DFT results

Q: What does r²SCAN+rVV10 give for a-Ti0.55Bi0.45O1.775 (remark: a learned potential made the glass; this method failed its lab check; its conductivities tend to be low)?
A: The thermal conductivity (Allen-Feldman, 100 K) is 0.345 W m⁻¹ K⁻¹, the thermal conductivity (Allen-Feldman, 150 K) is 0.496 W m⁻¹ K⁻¹, the thermal conductivity (Allen-Feldman, 200 K) is 0.608 W m⁻¹ K⁻¹, the thermal conductivity (Allen-Feldman, 250 K) is 0.689 W m⁻¹ K⁻¹, the thermal conductivity (Allen-Feldman, 400 K) is 0.820 W m⁻¹ K⁻¹ and the thermal conductivity (Allen-Feldman, 500 K) is 0.860 W m⁻¹ K⁻¹.